Calculated properties

formula  symmetry  theory  result
Al(IO3)3  P63  r²SCAN  magnetization M 0.00 μB/atom
Ag₂PTeSe₄  No. 1  r2SCAN+rVV10  elastic constant C11 47.9 GPa; elastic constant C12 23.2 GPa; elastic constant C13 21.5 GPa; elastic constant C22 55.4 GPa; elastic constant C23 27.2 GPa; elastic constant C33 47.3 GPa